At the r2SCAN level, Co3Sb5As [P2/m] shows a unit cell volume of 347.9 Å³ and a number of formula units Z of 2.
According to optB88-vdW, germanium antimonide [R3m] has a unit-cell volume (hexagonal axes) of 362.3 Å³, a number of atoms in the cell of 12 and a volume per atom of 30.19 Å³.
According to PBEsol, ScYAl2O6 [R32] has a unit-cell volume (hexagonal axes) of 292.4 Å³ and a number of formula units Z of 3.
At the PBEsol level, Zn3Pb4S3Se4 [R3m] shows a unit cell volume (hexagonal axes, Z = 3) of 972.9 Å³.
At the SevenNet-0 (machine-learned potential) level, In3Al2BP6 [Cm] shows a unit cell volume of 515.8 Å³ and a number of atoms in the cell of 24.
According to PET-OMAD-S (machine-learned potential), TiWGe [P4/nmm] has a cell volume (Z = 2) of 90.30 Å³.
According to LDA, LiCa2AgCl6 [R3] has a unit cell volume (hexagonal axes, Z = 3) of 671.9 Å³.
According to r2SCAN, Cu2BiSbS2F4 [Amm2] has a unit-cell volume (Z = 2) of 344.8 Å³.
At the r2SCAN level, Tc2FeP4 [Cm] shows a cell volume (Z = 2) of 192.1 Å³ and a volume per atom of 13.72 Å³.
At the r2SCAN-L level, MgPt [P4/mmm] shows a unit cell volume of 31.29 Å³ and a number of atoms in the cell of 2.
According to r2SCAN-L, KSb5S8 [Pc] has a unit cell volume of 1524 Å³ and a number of formula units Z of 4.
According to r2SCAN+D3(BJ), GaSeH [P1] has a volume of the conventional unit cell (Z = 2) of 126.8 Å³.
According to PBEsol, ordered Si0.5Ge0.5 [P3m1] has a cell volume (8 atoms) of 169.8 Å³ and a volume per atom of 21.22 Å³.
According to rev-vdW-DF2, Ac2SiI2 [C2/m] has a unit cell volume (10 atoms) of 405.7 Å³.
At the LAK level, Li2TlPO4 [I-42m] shows a unit cell volume (Z = 2) of 203.0 Å³.
According to PET-OMat-S (machine-learned potential), Zr2S [P-3m1] has a unit cell volume (Z = 1) of 61.04 Å³ and a volume per atom of 20.35 Å³.
At the vdW-DF3-opt2 level, Cs2Cu7Sb2 [P321] shows a volume of the unit cell (11 atoms) of 275.9 Å³.
At the PBEsol level, PdPtSbPb [P3m1] shows a unit cell volume of 83.84 Å³ and a number of atoms in the cell of 4.
According to r2SCAN+rVV10, SrCuSb [P6_3/mmc] has a volume of the conventional unit cell of 154.0 Å³, a number of atoms in the cell of 6 and a volume per atom of 25.67 Å³.
At the PBEsol level, WSi [Pm-3m] shows a unit cell volume of 27.84 Å³ and a number of atoms in the cell of 2.
At the r2SCAN level, CaRu2Zn2B [P4/mmm] shows a cell volume of 94.74 Å³ and a number of atoms in the cell of 6.
According to PBE, NaTlI2 [P4/mmm] has a unit cell volume (4 atoms) of 145.7 Å³.
According to HSE06, Zn7TlInGe7As16 [P1] has a conventional cell volume of 753.3 Å³ and a number of atoms in the cell of 32.
According to BEEF-vdW, B2 ScIr [Pm-3m] has a cell volume (Z = 1) of 33.84 Å³.